Simulation summary

r2SCAN run on Cu1 N4 Re1 Sr2 in P21/m finished: average QTAIM atomic volume of Sr = 17.1 Å3, average QTAIM atomic volume of Cu = 13.7 Å3, average QTAIM atomic volume of Re = 12.3 Å3, average QTAIM atomic volume of N = 15.6 Å3
r2SCAN run on Ba1 N6 Np2 Sr3 in C2/m finished: average QTAIM atomic volume of Ba = 24.0 Å3, average QTAIM atomic volume of Sr = 18.3 Å3, average QTAIM atomic volume of Np = 17.2 Å3, average QTAIM atomic volume of N = 16.8 Å3
r2SCAN run on Ni1 P1 S1 in P21/c finished: average QTAIM atomic volume of Ni = 10.8 Å3, average QTAIM atomic volume of P = 16.9 Å3, average QTAIM atomic volume of S = 19.7 Å3
r²SCAN+U run on Cs2RbCoF6 in Immm finished: average QTAIM atomic volume of Cs = 35.0 Å3, average QTAIM atomic volume of Rb = 23.2 Å3, average QTAIM atomic volume of Co = 7.2 Å3, average QTAIM atomic volume of F = 15.5 Å3
r²SCAN+rVV10 run on BaSbP in P21/m finished: average QTAIM atomic volume of Ba = 27.6 Å3, average QTAIM atomic volume of Sb = 36.1 Å3, average QTAIM atomic volume of P = 27.8 Å3
r2SCAN run on CuGe2As3 in Imm2 finished: average QTAIM atomic volume of Cu = 15.7 Å3, average QTAIM atomic volume of Ge = 19.8 Å3, average QTAIM atomic volume of As = 25.6 Å3
r2SCAN run on YTiGe4 in Amm2 finished: average QTAIM atomic volume of Y = 15.4 Å3, average QTAIM atomic volume of Ti = 11.1 Å3, average QTAIM atomic volume of Ge = 21.4 Å3
r2SCAN run on Al4 Ca1 La1 Ni2 in Amm2 finished: average QTAIM atomic volume of Ca = 14.6 Å3, average QTAIM atomic volume of La = 23.7 Å3, average QTAIM atomic volume of Ni = 27.4 Å3, average QTAIM atomic volume of Al = 15.4 Å3